Computed values

[LAK] 2H-molybdenum diselenide: calculated E_gap = 1.16 eV [experiment: band gap 1.1 eV (2H, indirect)]
[r2SCAN] CaNi4Ge [Cmmm]: average volume of calcium atoms by Bader partitioning = 12.2 Å3, average volume of nickel atoms by Bader partitioning = 13.6 Å3, average volume of germanium atoms by Bader partitioning = 16.1 Å3
[r2SCAN] Y4GeSeS2 [P2/m]: absorptive part of the interband relative permittivity at 0.5 eV = 17, absorptive part of the interband relative permittivity at 0.75 eV = 9.9, absorptive part of the interband relative permittivity at 1 eV = 5.6, absorptive part of the interband relative permittivity at 1.25 eV = 3.9, absorptive part of the interband relative permittivity at 1.5 eV = 3.5, absorptive part of the interband relative permittivity at 2 eV = 5.7
[r2SCAN] Mg4Pt15Zn [P4/mmm]: calculated Eg^SOC = 0.00 eV
[r2SCAN] BiCu2O4 (211) [I4_1/a], terminated by BiO over O, from the bulk band edges: conduction band minimum below the vacuum level = 4.55 eV
[HSE06] wolframite nickel tungstate, ε_biax = +2% in the (001) plane, all other strains zero (remark: not the ground state): lowest ω_opt(Γ) (< 0 if imaginary) = 85.37 cm^-1
[r2SCAN] Sr3Au4Sn7 [C2/m]: shear modulus μ = 21.7 GPa, E-modulus = 58.2 GPa, Poisson's ratio = 0.34, ρ = 8.68 g/cm3, bulk modulus (K) = 60.2 GPa, universal elastic anisotropy index = 1.1
[r2SCAN] CoMn2Ti2S8 [C2/m]: root-mean-square displacement of cobalt atoms along a at 298 K = 0.100 angstrom, root-mean-square displacement of cobalt atoms along b at 298 K = 0.089 angstrom, root-mean-square displacement of cobalt along the c axis at 298 K = 0.097 angstrom, root-mean-square displacement of manganese atoms along a at 298 K = 0.096 angstrom, root-mean-square displacement of manganese atoms along b at 298 K = 0.080 angstrom, root-mean-square displacement of manganese along the c axis at 298 K = 0.088 angstrom
[r2SCAN] Hf2Zr3Cu3 [Immm]: DOS at the Fermi level (SOC included) = 0.77 per eV per atom, cohesive energy including spin-orbit coupling = 5.12 eV per atom
[HSE06] TiSnGeO6 [P-31c]: ε∞ = 4.56, refractive index n = 2.13, birefringence δ = 0.143, reflectivity below the band gap = 0.131, optical polarizability = 12.2 Å³ per formula unit
[r2SCAN] BaZn5 [Cmcm], (110) surface, ending in half a plane of Zn over Zn: work function Φ = 3.22 eV
[r2SCAN] Na4SiO4 (sodium orthosilicate) [P-1]: second-order elastic constant C45 = -0.2 GPa, second-order elastic constant C46 = 4.2 GPa, second-order elastic constant C56 = -1.1 GPa
[r2SCAN] Hf3N2 [P-3m1]: number of electrons in occupied 5d states per Hf atom = 2.6, DOS-weighted average of E − EF over occupied Hf 5d states = -3.07 eV, number of electrons in occupied 2p states per N atom = 4.1, DOS-weighted average of E − EF over occupied N 2p states = -5.49 eV
[HSE06] Hf2Zr2TiN5 [I4mm] (remark: doubtful: it includes the strain energy of another functional's geometry): E_form = -1.78 eV per atom
[r2SCAN] Dy3CoAlS7 [P6_3]: principal component of the electric field gradient at the cobalt site = -9.89 ×10²¹ V/m², Co-site field-gradient asymmetry parameter = 0.30, Co quadrupolar coupling constant CQ (absolute value) = 100 MHz, highest pure quadrupole resonance frequency of cobalt = 21.3 MHz, principal component of the electric field gradient at the aluminum site = -0.21 ×10²¹ V/m², Al-site field-gradient asymmetry parameter = 0.10
[r²SCAN+rVV10] In3AsSe3 [Cm], at a temperature of 300 K: phonon frequency below which 50% of the heat is carried = 36 cm^-1, phonon frequency below which 90% of the heat is carried = 72 cm^-1